Simulation summary

r²SCAN gives Pd₃Au₂Zn₂ (space group No. 166) a Pd 4d projected DOS at the Fermi level (states/eV per Pd atom) of 0.20, an Au 5d projected DOS at the Fermi level (states/eV per Au atom) of 0.087 and a Zn 3d projected DOS at the Fermi level (states/eV per Zn atom) of 0.007.

r²SCAN gives NiFe2Se4 (space group Cm) a Ni 3d projected DOS at the Fermi level (states/eV per Ni atom) of 0.20, a Fe 3d projected DOS at the Fermi level (states/eV per Fe atom) of 0.86 and a Se 4p projected DOS at the Fermi level (states/eV per Se atom) of 0.27.

r²SCAN predicts that La4Ir2F (space group Fd-3m) has a La 5d projected DOS at the Fermi level (states/eV per La atom) of 0.73, a La 4f projected DOS at the Fermi level (states/eV per La atom) of 0.082, an Ir 5d projected DOS at the Fermi level (states/eV per Ir atom) of 0.085 and a F 2p projected DOS at the Fermi level (states/eV per F atom) of 0.046.

r²SCAN predicts that MgZrCuZn (space group No. 216) has a Zr 4d projected DOS at the Fermi level (states/eV per Zr atom) of 0.92, a Cu 3d projected DOS at the Fermi level (states/eV per Cu atom) of 0.11 and a Zn 3d projected DOS at the Fermi level (states/eV per Zn atom) of 0.012.

r²SCAN+rVV10 gives Ca₂SnBi₂ (space group No. 194) a Ca 3d projected DOS at the Fermi level (states/eV per Ca atom) of 0.11, a Sn 5s projected DOS at the Fermi level (states/eV per Sn atom) of 0.035, a Sn 5p projected DOS at the Fermi level (states/eV per Sn atom) of 0.29, a Bi 6s projected DOS at the Fermi level (states/eV per Bi atom) of 0.018 and a Bi 6p projected DOS at the Fermi level (states/eV per Bi atom) of 0.15.

r²SCAN gives Co₄Au₂Si₇ (space group No. 12) a Co 3d projected DOS at the Fermi level (states/eV per Co atom) of 0.72, an Au 5d projected DOS at the Fermi level (states/eV per Au atom) of 0.13 and a Si 3p projected DOS at the Fermi level (states/eV per Si atom) of 0.28.

r²SCAN predicts that HfZr₂Rh (space group No. 63) has a Hf 5d projected DOS at the Fermi level (states/eV per Hf atom) of 0.99, a Zr 4d projected DOS at the Fermi level (states/eV per Zr atom) of 1.01 and a Rh 4d projected DOS at the Fermi level (states/eV per Rh atom) of 0.33.

r²SCAN predicts that BaMgAgGa2 (space group Imm2) has a Ba 5d projected DOS at the Fermi level (states/eV per Ba atom) of 0.78, an Ag 4d projected DOS at the Fermi level (states/eV per Ag atom) of 0.044, a Ga 4s projected DOS at the Fermi level (states/eV per Ga atom) of 0.043 and a Ga 4p projected DOS at the Fermi level (states/eV per Ga atom) of 0.51.

r²SCAN+rVV10 predicts that Ga2GeTe4 (space group I-42m) has a Ga 4s projected DOS at the Fermi level (states/eV per Ga atom) of 0.022, a Ga 4p projected DOS at the Fermi level (states/eV per Ga atom) of 0.016, a Ge 4s projected DOS at the Fermi level (states/eV per Ge atom) of 0.080, a Ge 4p projected DOS at the Fermi level (states/eV per Ge atom) of 0.018, a Te 5s projected DOS at the Fermi level (states/eV per Te atom) of 0.003 and a Te 5p projected DOS at the Fermi level (states/eV per Te atom) of 0.11.

r²SCAN predicts that CrPd₂Pt (space group No. 123) has a Cr 3d projected DOS at the Fermi level (states/eV per Cr atom) of 1.29, a Pd 4d projected DOS at the Fermi level (states/eV per Pd atom) of 1.04 and a Pt 5d projected DOS at the Fermi level (states/eV per Pt atom) of 1.14.

r²SCAN+rVV10 predicts that La₈As₃NSe₄ (space group No. 166) has a La 5d projected DOS at the Fermi level (states/eV per La atom) of 0.57, a La 4f projected DOS at the Fermi level (states/eV per La atom) of 0.090, an As 4s projected DOS at the Fermi level (states/eV per As atom) of 0.002, an As 4p projected DOS at the Fermi level (states/eV per As atom) of 0.066, a N 2p projected DOS at the Fermi level (states/eV per N atom) of 0.036 and a Se 4p projected DOS at the Fermi level (states/eV per Se atom) of 0.056.

r²SCAN predicts that DyGa₃ (space group No. 166) has a Dy 5d projected DOS at the Fermi level (states/eV per Dy atom) of 0.32, a Ga 4s projected DOS at the Fermi level (states/eV per Ga atom) of 0.063 and a Ga 4p projected DOS at the Fermi level (states/eV per Ga atom) of 0.17.

r²SCAN+U predicts that FeSnRuO₆ (space group No. 102) has a Fe 3d projected DOS at the Fermi level (states/eV per Fe atom) of 0.003, a Sn 5s projected DOS at the Fermi level (states/eV per Sn atom) of 0.001, a Sn 5p projected DOS at the Fermi level (states/eV per Sn atom) of 0.00, a Ru 4d projected DOS at the Fermi level (states/eV per Ru atom) of 0.080 and an O 2p projected DOS at the Fermi level (states/eV per O atom) of 0.025.

r²SCAN predicts that TmMgGa (space group P-62m) has a Tm 5d projected DOS at the Fermi level (states/eV per Tm atom) of 0.19, a Ga 4s projected DOS at the Fermi level (states/eV per Ga atom) of 0.001 and a Ga 4p projected DOS at the Fermi level (states/eV per Ga atom) of 0.083.

r²SCAN predicts that Mg₄AuIn₃ (space group No. 123) has an Au 5d projected DOS at the Fermi level (states/eV per Au atom) of 0.047, an In 5s projected DOS at the Fermi level (states/eV per In atom) of 0.12 and an In 5p projected DOS at the Fermi level (states/eV per In atom) of 0.44.

r²SCAN gives Tb₂Co₂I (space group No. 194) a Tb 5d projected DOS at the Fermi level (states/eV per Tb atom) of 0.56, a Co 3d projected DOS at the Fermi level (states/eV per Co atom) of 0.33 and an I 5p projected DOS at the Fermi level (states/eV per I atom) of 0.030.